CoRh (P-6m2); GGA-PBEsol; conventional cell volume: 24.52 Å³; number of atoms in the cell: 2; volume per atom: 12.26 Å³
AgBi2GaO5 (P21); r2SCAN+rVV10; conventional cell volume: 274.1 Å³; number of formula units Z: 2
SSeSn (P3m1); LDA; conventional cell volume: 209.1 Å³; number of atoms in the cell: 9
BiBrSr<sub>4</sub>Te<sub>2</sub> (I4/mmm); GGA-PBEsol; conventional cell volume: 574.4 Å³; number of formula units Z: 2
Pr<sub>2</sub>Zn<sub>3</sub> (Immm); GGA-PBE; conventional cell volume (Z = 2): 235.3 Å³; volume per atom: 23.53 Å³
Sr6Ga2O (Fm-3m); r²SCAN; conventional cell volume (36 atoms): 1155 Å³
CuNi<sub>4</sub>Ta (F-43m); optB86b-vdW; conventional cell volume: 284.6 Å³; number of atoms in the cell: 24
TiTaW2 (P4mm); EAM (force field); conventional cell volume: 66.68 Å³; number of atoms in the cell: 4
Au<sub>8</sub>CsRb<sub>7</sub> (R-3m); r²SCAN; conventional cell volume (hexagonal axes): 2056 Å³; number of atoms in the cell: 48; volume per atom: 42.83 Å³
wurtzite AlAs; PET-OMat-S+D3(BJ) (machine-learned potential); conventional cell volume: 91.02 Å³; number of formula units Z: 2
As<sub>3</sub>GdZn<sub>3</sub> (Pnma); PBE+U; conventional cell volume: 586.9 Å³; number of formula units Z: 4
BaN<sub>4</sub>Na<sub>2</sub>Ti<sub>2</sub> (I4<sub>1</sub>/acd); r²SCAN; conventional cell volume: 2245 Å³; number of formula units Z: 16